DFT results

| Compound | Symmetry | Theory | Result |
|---|---|---|---|
| Na3Tl3FeBr8 | C2/m, monoclinic | r2SCAN+U+rVV10 shifted to the HSE06 gap | n(589 nm) at 19° from the a axis 1.94; refractive index for 589 nm light polarised at an angle of 19° to the b-axis 1.94; index of refraction at 589 nm almost perpendicular to the ab-plane 2.05 |
| CaCdO2 | P4/mmm, tetragonal | r2SCAN shifted to the HSE06 gap | RI at 589 nm (polarization ⊥ c) 2.13; c-axis refractive index at 589 nm 2.14 |
| PuMnBe2H8 | P-31m | r2SCAN shifted to the HSE06 gap | RI at 589 nm (polarization ⊥ c) 2.60; c-axis refractive index at 589 nm 2.44 |
| NaAlSe2 | I4/mcm | r2SCAN shifted to the HSE06 gap | RI at 589 nm (polarization ⊥ c) 2.35; c-axis refractive index at 589 nm 2.49 |
| CsCuNiF5 | Imma, orthorhombic | r2SCAN+U shifted to the HSE06 gap | refractive index n_a at 589 nm 1.54; n (E ∥ b, λ = 589 nm) 1.58; c-axis refractive index at 589 nm 1.59 |
| FeGeO3 | C2/c, monoclinic | r2SCAN+U shifted to the HSE06 gap | refractive index at 589 nm at 17° to the c axis 1.87; n (E ∥ b, λ = 589 nm) 1.89; n(589 nm) at 39° from the a axis 1.94 |
| PbNi2F6 | P-31m, trigonal | r2SCAN+U shifted to the HSE06 gap | RI at 589 nm (polarization ⊥ c) 1.64; c-axis refractive index at 589 nm 1.65 |
| Bi2Cu2Al2S3Cl8 | P63/m, hexagonal | r2SCAN shifted to the HSE06 gap + SOC | RI at 589 nm (polarization ⊥ c) 2.59; c-axis refractive index at 589 nm 2.22 |
| RbPtPaS3 | Cmcm, orthorhombic | r2SCAN+rVV10 shifted to the HSE06 gap | refractive index n_a at 589 nm 3.15; n (E ∥ b, λ = 589 nm) 2.68; c-axis refractive index at 589 nm 4.74 |
| C14H15NO | P-1, triclinic | r2SCAN+rVV10 shifted to the HSE06 gap | refractive index at 589 nm at 33° to the c axis 1.62; n(589 nm) at 43° from the a axis 1.79; refractive index for 589 nm light polarised at an angle of 38° to the b-axis 1.87 |
| CoGa(BO3)2 | R-3, rhombohedral | r2SCAN+U shifted to the HSE06 gap | RI at 589 nm (polarization ⊥ c) 2.09; c-axis refractive index at 589 nm 1.96 |
| Ba3Zr2S7 | Cmmm, orthorhombic | r2SCAN+rVV10 shifted to the HSE06 gap | refractive index n_a at 589 nm 3.23; n (E ∥ b, λ = 589 nm) 3.21; c-axis refractive index at 589 nm 3.27 |
| K2NaTlBr4 | P2/m, monoclinic | r2SCAN+rVV10 shifted to the HSE06 gap | n(589 nm) at 8° from the a axis 1.82; n (E ∥ b, λ = 589 nm) 1.82; index of refraction at 589 nm almost perpendicular to the ab-plane 1.84 |
| Dy3NTe3 | P21/c, monoclinic | r2SCAN+rVV10 shifted to the HSE06 gap | n (E ∥ b, λ = 589 nm) 3.21; refractive index at 589 nm at 6° to the c axis 3.47; refractive index nearly perpendicular to (100) at a wavelength of 589 nm 3.79 |
| Na2Mn2O3 | P43212, tetragonal | r2SCAN+U shifted to the HSE06 gap | RI at 589 nm (polarization ⊥ c) 1.96; c-axis refractive index at 589 nm 1.94 |
| LiMn3Al2O6(OH)6 | C2/m, monoclinic | r2SCAN+U+rVV10 shifted to the HSE06 gap | c-axis refractive index at 589 nm 1.87; RI (589 nm, ⊥ bc plane) 2.05; n (E ∥ b, λ = 589 nm) 2.14 |
| Li2MnSnCl8 | P2/m, monoclinic | r2SCAN+U+rVV10 shifted to the HSE06 gap | n(589 nm) at 41° from the a axis 1.86; n (E ∥ b, λ = 589 nm) 1.88; refractive index at 589 nm at 45° to the c axis 1.90 |
| NiPaIrO6 | P42nm | r2SCAN+U shifted to the HSE06 gap | RI at 589 nm (polarization ⊥ c) 3.03; c-axis refractive index at 589 nm 3.05 |
| YNbO2(SeO3)2 | Cmce, orthorhombic | r2SCAN shifted to the HSE06 gap | refractive index n_a at 589 nm 2.19; n (E ∥ b, λ = 589 nm) 2.03; c-axis refractive index at 589 nm 1.95 |
| Rb2NbPdS4 | Fddd, orthorhombic | r2SCAN+rVV10 shifted to the HSE06 gap | refractive index n_a at 589 nm 2.15; n (E ∥ b, λ = 589 nm) 1.73; c-axis refractive index at 589 nm 1.22 |
| Ag2BeSnS4 | I-42m | r2SCAN shifted to the HSE06 gap | RI at 589 nm (polarization ⊥ c) 2.59; c-axis refractive index at 589 nm 2.80 |
| RbTl2MoF6 | P21/c, monoclinic | r2SCAN+U shifted to the HSE06 gap | n (E ∥ b, λ = 589 nm) 1.75; refractive index at 589 nm at 13° to the c axis 1.76; n(589 nm) at 21° from the a axis 1.77 |
| KPtIO6 | P312 | r2SCAN shifted to the HSE06 gap | RI at 589 nm (polarization ⊥ c) 2.11; c-axis refractive index at 589 nm 1.85 |
| NaBiPo2 | R-3m, rhombohedral | r2SCAN+rVV10 shifted to the HSE06 gap | RI at 589 nm (polarization ⊥ c) 5.70; c-axis refractive index at 589 nm 5.07 |